First-principles data

r2SCAN+U predicts that tapiolite iron(II) tantalate (at a temperature of 300 K) has a lattice thermal conductivity along the a axis within a single 100 nm grain of 5.0 W/(m·K), a b-axis κph within one 100 nm crystallite of 5.0 W/(m·K) and an intragrain lattice thermal conductivity along c for a grain size of 100 nm of 3.7 W/(m·K).

r2SCAN+rVV10 gives Ca5SnTe6 [C2/m] (at 300 K) a lattice thermal conductivity along the a axis within a single 100 nm grain of 2.7 W/(m·K), a b-axis κph within one 100 nm crystallite of 2.3 W/(m·K) and an intragrain lattice thermal conductivity along c for a grain size of 100 nm of 2.7 W/(m·K).

DFT-r2SCAN gives strontium monofluorophosphate [P2₁/c] (at a temperature of 300 K) a lattice thermal conductivity along the a axis within a single 100 nm grain of 1.7 W/(m·K), a b-axis κph within one 100 nm crystallite of 1.9 W/(m·K) and an intragrain lattice thermal conductivity along c for a grain size of 100 nm of 1.7 W/(m·K).

DFT-r2SCAN predicts that Zr₂RuPtBi₂ [I4̄2d] (at a temperature of 600 K) has a lattice thermal conductivity along the a axis within a single 100 nm grain of 2.8 W/(m·K), a b-axis κph within one 100 nm crystallite of 2.8 W/(m·K) and an intragrain lattice thermal conductivity along c for a grain size of 100 nm of 2.6 W/(m·K).